Computed values

LuBaTe2F (space group P4/mmm) | LDA | cell volume 143.1 Å³ | number of formula units Z 1 | volume per atom 28.62 Å³
Cu3Mg2Ca (space group P4/mmm) | rMS-RPBEl | cell volume 109.1 Å³ | number of atoms in the cell 6